Sr2PtN2 (I4/mmm) by r2SCAN -> bulk modulus B0 78 GPa
TaW2MoB4 (Pmm2) by r2SCAN -> bulk modulus B0 335 GPa
TaNb4Zn (P4/mmm) by r2SCAN -> bulk modulus B0 172 GPa
Dy3Ni6Si2 (Im-3m) by r2SCAN -> bulk modulus B0 130 GPa